First-principles data

According to Boltzmann equation in r²SCAN+rVV10, with Ag's mass set to 63.5, AgLa3Se7Si in #173 (temperature: 300, mass of: Ag, mass: 63.5) has a r2SCAN Boltzmann-transport lattice thermal conductivity κ_lat at 300 K, averaged over x, y and z, with the mass of one element artificially changed of 1.75 W m⁻¹ K⁻¹, a lattice thermal conductivity along the most conductive direction at 300 K (BTE, r2SCAN, atomic mass of one element changed) of 2.35 W m⁻¹ K⁻¹, a minimum over directions of the lattice thermal conductivity κl at 300 K from r2SCAN Boltzmann transport with mass substitution on one element of 1.45 W m⁻¹ K⁻¹, a ratio of maximum to minimum directional lattice thermal conductivity at 300 K from the Boltzmann transport equation with r2SCAN and an altered atomic mass for one element of 1.62, an isotopically pure average lattice thermal conductivity at 300 K (r2SCAN, BTE, one element's mass changed) of 1.78 W m⁻¹ K⁻¹ and a mean relative phonon linewidth at 300 K (BTE, r2SCAN, one element's mass changed) of 1.6 %.